{"formula": "Al2GaMg8", "sg": "Immm, no. 71", "xc": "r2SCAN meta-GGA", "formation energy relative to the convex hull [meV atom⁻¹]": 44, "cohesive energy [eV atom⁻¹]": 2.16, "Fermi-level density of states [per eV per atom]": 0.34, "bare Sommerfeld coefficient [mJ/(mol K²)]": 8.8, "ρ [g/cm³]": 2.30}
{"formula": "yttrium dialuminide (YAl2)", "sg": "Fd-3m, no. 227", "xc": "r2SCAN, harmonic", "r2SCAN ratio of the top to the bottom of the first phonon gap (1 if gapless)": 1.07, "r2SCAN ZPE [meV atom⁻¹]": 38.9, "DFT (r2SCAN) vibrational entropy at T = 298 K [J/(mol K)]": 82.2}
{"formula": "Zn16S15", "sg": "I-43m", "xc": "r2SCAN, harmonic", "r2SCAN ratio of the top to the bottom of the first phonon gap (1 if gapless)": 1.31, "r2SCAN ZPE [meV atom⁻¹]": 38.8, "DFT (r2SCAN) vibrational entropy at T = 298 K [J/(mol K)]": 949}
{"formula": "O5Pb3Ti", "sg": "P2_1, no. 4", "xc": "harmonic phonons in HSE06 (as a correction to r2SCAN's)", "S_vib (298 K, HSE06) [J/(mol K)]": 273.6, "heat capacity at 298 K in the harmonic approximation (HSE06) [J/(mol K)]": 187.2, "ω_upper/ω_lower of the lowest phonon gap (HSE06, 1 if none)": 1.02, "maximum HSE06 phonon frequency at Γ (no NAC) [cm^-1]": 784, "frequency of the most unstable phonon mode in HSE06 (negative, or 0 if all modes are stable) [cm^-1]": 0, "lowest HSE06 optical phonon frequency at Γ (negative if imaginary) [cm^-1]": 28}
{"formula": "Cu6O8Ta", "sg": "F222, no. 22", "xc": "r2SCAN+U", "formation energy relative to the convex hull [meV atom⁻¹]": 136, "Fermi-level density of states [per eV per atom]": 0.05, "bare Sommerfeld coefficient [mJ/(mol K²)]": 2.0, "ρ [g/cm³]": 6.02, "formation energy E_f calculated with spin–orbit coupling (SOC) [eV atom⁻¹]": -1.210}
{"formula": "MoN5Y3", "sg": "Pnma, no. 62", "xc": "PET-MAD, harmonic, at constant volume, on a structure that the potential relaxed and DFT didn't", "constant-volume heat capacity C_V at 298 K (MLIP, harmonic approximation) [J/(mol K)]": 174.6}
{"formula": "CaIrFeGe2", "sg": "I-4m2", "xc": "PBEsol+DMFT", "electronic specific heat coefficient C_el/T [mJ/(mol K²)]": 16.865}
{"formula": "P2Te4Ti5", "sg": "R-3m, no. 166", "xc": "r2SCAN+rVV10", "formation energy relative to the convex hull [meV atom⁻¹]": 29, "cohesive energy [eV atom⁻¹]": 4.81, "Fermi-level density of states [per eV per atom]": 0.34, "bare Sommerfeld coefficient [mJ/(mol K²)]": 8.9, "ρ [g/cm³]": 5.99, "formation energy E_f calculated with spin–orbit coupling (SOC) [eV atom⁻¹]": -1.017}
{"formula": "InPTi2", "sg": "P6_3/mmc, no. 194", "xc": "PBEsol+DMFT", "electronic specific heat coefficient C_el/T [mJ/(mol K²)]": 3.880}
{"formula": "Ga5Ir2Sr", "sg": "Immm, no. 71", "xc": "r2SCAN meta-GGA", "formation energy relative to the convex hull [meV atom⁻¹]": 31, "cohesive energy [eV atom⁻¹]": 4.33, "Fermi-level density of states [per eV per atom]": 0.42, "bare Sommerfeld coefficient [mJ/(mol K²)]": 7.84, "ρ [g/cm³]": 9.06, "formation energy E_f calculated with spin–orbit coupling (SOC) [eV atom⁻¹]": -0.541}
{"formula": "Ca3RuO6", "sg": "P21/c", "xc": "r2SCAN meta-GGA", "formation energy relative to the convex hull [meV atom⁻¹]": 8, "cohesive energy [eV atom⁻¹]": 5.37, "Fermi-level density of states [per eV per atom]": 0.38, "bare Sommerfeld coefficient [mJ/(mol K²)]": 8.9, "ρ [g/cm³]": 4.17}
{"formula": "Al4CaPd8", "sg": "I4/mmm, no. 139", "xc": "r2SCAN meta-GGA", "formation energy relative to the convex hull [meV atom⁻¹]": 61, "cohesive energy [eV atom⁻¹]": 4.57, "Fermi-level density of states [per eV per atom]": 0.30, "bare Sommerfeld coefficient [mJ/(mol K²)]": 9.1, "ρ [g/cm³]": 8.15}
{"formula": "Al2Co5Ni", "sg": "Amm2, no. 38", "xc": "PBEsol+DMFT", "electronic specific heat coefficient C_el/T [mJ/(mol K²)]": 61.304}
{"formula": "Ir2TaTiY", "sg": "I-4m2, no. 119", "xc": "r2SCAN meta-GGA", "cohesive energy [eV atom⁻¹]": 7.03, "Fermi-level density of states [per eV per atom]": 0.66, "bare Sommerfeld coefficient [mJ/(mol K²)]": 7.85, "ρ [g/cm³]": 11.77, "formation energy E_f calculated with spin–orbit coupling (SOC) [eV atom⁻¹]": -0.834}
{"formula": "O5Pb3Zr", "sg": "P2_1/c, no. 14", "xc": "PET-MAD, harmonic, on a structure that the potential relaxed and DFT didn't", "MLIP ratio of the top to the bottom of the first phonon gap (1 if gapless)": 1, "E_ZP (ML potential) [meV atom⁻¹]": 50.9, "vibrational contribution to the entropy at T = 298 K (ML potential) [J/(mol K)]": 244.8}
{"formula": "Mo2NaO4Rb", "sg": "R-3m, no. 166", "xc": "harmonic phonons (r2SCAN+U, with PBEsol+U's Born charges)", "largest imaginary phonon frequency (r2SCAN+U, reported as negative, 0 if none) [cm^-1]": 0, "upper limit of the r²SCAN+U phonon spectrum [cm^-1]": 587, "r²SCAN+U mean phonon frequency ⟨ω⟩ [cm^-1]": 302, "upper limit over lower limit of the lowest-frequency gap in the r2SCAN+U phonon spectrum (set to 1 without a gap)": 1.18, "E_ZPE (r²SCAN+U) [meV atom⁻¹]": 56.2, "r2SCAN+U vibrational entropy S_vib at 298 K [J/(mol K)]": 173.6}
{"formula": "AuCaSnY", "sg": "F-43m, no. 216", "xc": "r2SCAN meta-GGA", "formation energy relative to the convex hull [meV atom⁻¹]": 69, "cohesive energy [eV atom⁻¹]": 4.04, "Fermi-level density of states [per eV per atom]": 0.31, "bare Sommerfeld coefficient [mJ/(mol K²)]": 2.88, "ρ [g/cm³]": 7.27, "formation energy E_f calculated with spin–orbit coupling (SOC) [eV atom⁻¹]": -0.818}
{"formula": "Cu2GeNiO4", "sg": "P2/m, no. 10", "xc": "r2SCAN+U", "vib. entropy (50 K) [J/(mol K)]": 12.0, "vib. entropy (100 K) [J/(mol K)]": 42.4, "vib. entropy (200 K) [J/(mol K)]": 104.8, "vib. entropy (298 K) [J/(mol K)]": 159.2, "vib. entropy (600 K) [J/(mol K)]": 278.4, "vib. entropy (1000 K) [J/(mol K)]": 375.2}
{"formula": "Ge5SnTe7", "sg": "Cmc2_1, no. 36", "xc": "r2SCAN+rVV10", "formation energy relative to the convex hull [meV atom⁻¹]": 53, "cohesive energy [eV atom⁻¹]": 3.23, "Fermi-level density of states [per eV per atom]": 0.53, "bare Sommerfeld coefficient [mJ/(mol K²)]": 16.1, "ρ [g/cm³]": 6.30, "formation energy E_f calculated with spin–orbit coupling (SOC) [eV atom⁻¹]": -0.049}
{"formula": "Ta2Pt9In", "sg": "P4/mmm", "xc": "r2SCAN meta-GGA", "formation energy relative to the convex hull [meV atom⁻¹]": 53, "cohesive energy [eV atom⁻¹]": 6.43, "Fermi-level density of states [per eV per atom]": 0.57, "bare Sommerfeld coefficient [mJ/(mol K²)]": 16.2, "ρ [g/cm³]": 19.49, "formation energy E_f calculated with spin–orbit coupling (SOC) [eV atom⁻¹]": -0.621}
{"formula": "AlAuBaSr", "sg": "R3m, no. 160", "xc": "r2SCAN+rVV10", "formation energy relative to the convex hull [meV atom⁻¹]": 64, "cohesive energy [eV atom⁻¹]": 3.41, "Fermi-level density of states [per eV per atom]": 0.76, "bare Sommerfeld coefficient [mJ/(mol K²)]": 7.20, "ρ [g/cm³]": 4.98, "formation energy E_f calculated with spin–orbit coupling (SOC) [eV atom⁻¹]": -0.493}
{"formula": "FeNi3", "sg": "I4/mmm, no. 139", "xc": "r2SCAN meta-GGA", "formation energy relative to the convex hull [meV atom⁻¹]": 32, "cohesive energy [eV atom⁻¹]": 4.75, "Fermi-level density of states [per eV per atom]": 0.98, "bare Sommerfeld coefficient [mJ/(mol K²)]": 9.24, "ρ [g/cm³]": 8.88}
{"formula": "CoO3PScSr2", "sg": "P4/nmm, no. 129", "xc": "r2SCAN meta-GGA", "formation energy relative to the convex hull [meV atom⁻¹]": 0.0, "cohesive energy [eV atom⁻¹]": 5.64, "Fermi-level density of states [per eV per atom]": 0.11, "bare Sommerfeld coefficient [mJ/(mol K²)]": 2.08, "ρ [g/cm³]": 4.83}
{"formula": "Fe2IrPd", "sg": "Pmmm", "xc": "r2SCAN meta-GGA", "formation energy relative to the convex hull [meV atom⁻¹]": 24, "cohesive energy [eV atom⁻¹]": 5.29, "Fermi-level density of states [per eV per atom]": 0.56, "bare Sommerfeld coefficient [mJ/(mol K²)]": 5.24, "ρ [g/cm³]": 12.56, "formation energy E_f calculated with spin–orbit coupling (SOC) [eV atom⁻¹]": -0.149}